{"compound": "wurtzite HgS", "method": "PBE", "cell volume (Z = 2) [Å³]": 108.0}
{"compound": "Hg₄SSe₃", "space_group": "#38", "method": "r²SCAN", "cell volume [Å³]": 460.5, "number of formula units Z": 2}
{"compound": "TiFeBN", "space_group": "Cmcm", "method": "r²SCAN", "cell volume (Z = 4) [Å³]": 140.6}
{"compound": "DyFeSi", "space_group": "#129", "method": "r²SCAN", "cell volume [Å³]": 108.0, "number of formula units Z": 2, "volume per atom [Å³]": 18.00}
{"compound": "V₅IrSi₂", "space_group": "#115", "method": "r²SCAN", "cell volume [Å³]": 102.2, "number of formula units Z": 1}
{"compound": "CaV₄O₉", "space_group": "#85", "method": "r2SCAN+U", "cell volume (Z = 2) [Å³]": 345.5}
{"compound": "SrNiRuGe2", "space_group": "F222", "method": "r²SCAN", "cell volume [Å³]": 371.3, "number of formula units Z": 4}
{"compound": "Mg₃₂Rh₃₁Si₃₂P", "space_group": "#8", "method": "r²SCAN", "cell volume (Z = 2) [Å³]": 2951, "volume per atom [Å³]": 15.37}
{"compound": "NiAs-type TiSe", "space_group": "P63/mmc", "method": "LDA", "cell volume (Z = 2) [Å³]": 64.69, "volume per atom [Å³]": 16.17}
{"compound": "Ag₂PdO₂", "space_group": "#71", "method": "r2SCAN+rVV10", "cell volume [Å³]": 133.5, "number of formula units Z": 2, "volume per atom [Å³]": 13.35}
{"compound": "K₅NaTe₃", "space_group": "#189", "method": "SevenNet-0 (machine-learned potential)", "cell volume (Z = 1) [Å³]": 393.3}
{"compound": "Hg₃Zn₅Se₈", "space_group": "#6", "method": "Stillinger-Weber (force field)", "cell volume [Å³]": 394.1, "number of atoms in the cell": 16}
{"compound": "Hg2AsI", "space_group": "R3m", "method": "PET-OMAD-S (machine-learned potential)", "cell volume (hexagonal axes, 12 atoms) [Å³]": 398.0}
{"compound": "BaZnO", "space_group": "#63", "method": "r²SCAN", "cell volume [Å³]": 492.2, "number of atoms in the cell": 24}
{"compound": "RuIrGaSi", "space_group": "#216", "method": "r²SCAN", "cell volume (16 atoms) [Å³]": 209.8}
{"compound": "Pd₂SiGeSe₆", "space_group": "#8", "method": "r2SCAN+rVV10", "cell volume (20 atoms) [Å³]": 484.7}
{"compound": "h-YInO₃", "method": "LDA", "cell volume [Å³]": 404.7, "number of formula units Z": 6}
{"compound": "cubic LiZnSb", "method": "TPSS", "cell volume [Å³]": 255.9, "number of atoms in the cell": 12, "volume per atom [Å³]": 21.32}
{"compound": "VTcF₆", "space_group": "#148", "method": "r2SCAN+U+rVV10", "cell volume (hexagonal axes) [Å³]": 304.1, "number of formula units Z": 3, "volume per atom [Å³]": 12.67}
{"compound": "HfRu2Sb2", "space_group": "I4/mmm", "method": "PET-MAD-S 1.6 (machine-learned potential)", "cell volume (10 atoms) [Å³]": 197.8}
{"compound": "ScCuMn₂S₄", "space_group": "#123", "method": "SCAN", "remark": "doubtful", "cell volume [Å³]": 143.4, "number of formula units Z": 1}
{"compound": "Pb₄SnTe₅", "space_group": "#166", "method": "PBEsol", "cell volume (hexagonal axes, 30 atoms) [Å³]": 988.9}
{"compound": "β-CsSnI₃", "method": "r²SCAN", "cell volume [Å³]": 476.5, "number of atoms in the cell": 10, "volume per atom [Å³]": 47.65}
{"compound": "Si₅C₃", "space_group": "#160", "method": "r²SCAN", "cell volume (hexagonal axes, Z = 3) [Å³]": 297.5}